DFT (r2SCAN) gives L12 TaRh3 an absorption cross section per unit volume of a small sphere in water from 400 to 700 nm of 6.3 μm²/μm³ and an absorption cross section per unit volume of a small sphere in water from 700 to 1350 nm of 3.7 μm²/μm³.